CaYPt2 [P4/mmm, No. 123] was studied in r2SCAN, where its maximum phonon energy equals 29 meV.
Within r2SCAN, Hf2NbC3 [P-3m1, No. 164] is found to have a maximum phonon energy of 88 meV.
Within PBEsol + SOC, BaAu2 [P6/mmm] is found to have a maximum phonon energy of 16 meV.
Within PBEsol + SOC, La6Sn3O2 [I4/mmm, No. 139] is found to have a maximum phonon energy of 41 meV.
SrGaSn [P63/mmc] was studied in PBEsol + SOC, where its maximum phonon energy equals 24 meV.
Within r2SCAN, selenospinel CuRh2Se4 is found to have a maximum phonon energy of 30 meV.
Within r2SCAN, V5RhSi2 [P-4m2, No. 115] is found to have a maximum phonon energy of 52 meV.
Within r2SCAN, La2MgNi2 [P4/mbm, No. 127] is found to have a maximum phonon energy of 26 meV.
Within PBEsol + SOC, zirconium(III) iodide (ZrI3) [P6_3/mcm, No. 193] is found to have a maximum phonon energy of 26 meV.
Within r2SCAN, SrRh4As12 [Im-3] is found to have a maximum phonon energy of 33 meV.
Within PBEsol, Ti5P3 [Pnma, No. 62] is found to have a maximum phonon energy of 58 meV.
Sc3RhAl3Si2 [P-62m, No. 189] was studied in r2SCAN, where its maximum phonon energy equals 51 meV.
Nb2CTeS [P3m1, No. 156] was studied in r2SCAN, where its maximum phonon energy equals 73 meV.
Holes in h-boron nitride [P6_3/mmc, No. 194] was studied in PBEsol on HSE06 bands, where its maximum phonon energy equals 203 meV.
Within r2SCAN, ruthenium(VI) oxide (RuO3) [P6_322, No. 182] is found to have a maximum phonon energy of 99 meV.
CaNi4As3 [P4/mmm, No. 123] was studied in r2SCAN, where its maximum phonon energy equals 32 meV.